ZrTi5Mn4 (P4/mmm) | r²SCAN | zirconium 4d density of states at the Fermi energy per eV per zirconium atom: 1.55 | titanium 3d density of states at the Fermi energy per eV per titanium atom: 0.66 | manganese 3d density of states at the Fermi energy per eV per manganese atom: 0.87